Compound  Symmetry  Case  Method  Remark  Result
silver zinc tin sulfide(101) slab  I-42m, no. 121  outermost layer half a layer of Zn, subsurface S, from the bulk band edges  DFT-r2SCAN  -  E_vac − E_CBM 5.04 eV
NbVMo4  P4/mmm  -  DFT-r2SCAN  -  G 101 GPa; elastic modulus (E) 266 GPa; Poisson's ratio 0.32; density ρ 9.38 g/cc; bulk modulus 243 GPa; universal anisotropy index A^U 0.47
Ta2NbWSe6  R3, no. 146  -  PET-OMAD-S (machine-learned potential)  without LO-TO splitting  highest Γ-point phonon frequency 283 cm^-1
CeEuAu2  P21/m  -  DFT-r2SCAN  -  mean Bader charge on cerium atoms 1.46 e; mean Bader charge on europium atoms 1.29 e; mean Bader charge on gold atoms -1.37 e